Calculated properties

Crystal & Symmetry & Theory & Unit cell volume [Å³] & Number of formula units Z \\
\hline
hexagonal Gd$_2$O$_3$ & - & PET-OMat-S (machine-learned potential) & 72.36 & 1 \\
rock-salt BaS & Fm-3m & PBEsol+D3(BJ) & 245.0 & 4 \\